{"formula": "Ir2C", "sg": "Pnnm", "xc": "DFT (PBEsol)", "unit cell volume [Å³]": 71.76, "number of atoms in the cell": 6}
{"formula": "L1₂-ordered AgPt₃", "xc": "DFT-LDA", "unit cell volume [Å³]": 59.62, "number of atoms in the cell": 4}
{"formula": "InB5P6", "sg": "Cm", "xc": "DFT (PBE)", "unit cell volume [Å³]": 328.1, "number of formula units Z": 2}
{"formula": "rhombohedral Ti₂GaC", "sg": "R3̄m, rhombohedral", "xc": "r2SCAN+rVV10", "unit cell volume (hexagonal axes) [Å³]": 161.8, "number of formula units Z": 3}
{"formula": "Ti6Ga2C", "sg": "Fm-3m", "xc": "mBEEF", "remark": "doubtful", "unit cell volume [Å³]": 545.2, "number of formula units Z": 4}
{"formula": "FeB-type titanium monosilicide", "xc": "r2SCAN meta-GGA", "unit cell volume (8 atoms) [Å³]": 117.9, "volume per atom [Å³]": 14.74}
{"formula": "orthorhombic Ta₂NbIr₃Al₃", "sg": "Amm2, orthorhombic", "xc": "r2SCAN meta-GGA", "unit cell volume [Å³]": 280.3, "number of atoms in the cell": 18, "volume per atom [Å³]": 15.57}
{"formula": "orthorhombic Mg₂HgF₆", "sg": "Pmn2₁, orthorhombic", "xc": "r2SCAN meta-GGA", "unit cell volume [Å³]": 217.1, "number of atoms in the cell": 18, "volume per atom [Å³]": 12.06}
{"formula": "trigonal B₂Al₄N₅P", "sg": "P3m1, trigonal", "xc": "HSE06 hybrid DFT", "unit cell volume (Z = 1) [Å³]": 123.5}
{"formula": "tetragonal Zn₂PBr", "sg": "I4̄2d, tetragonal", "xc": "r2SCAN meta-GGA", "unit cell volume (Z = 4) [Å³]": 374.7}
{"formula": "orthorhombic Sc₂Pd₂In", "sg": "Cmmm, orthorhombic", "xc": "r2SCAN meta-GGA", "unit cell volume [Å³]": 195.7, "number of atoms in the cell": 10}
{"formula": "hexagonal Zr₅Ga₃O", "sg": "P6₃/mcm, hexagonal", "xc": "r2SCAN meta-GGA", "unit cell volume [Å³]": 319.9, "number of formula units Z": 2}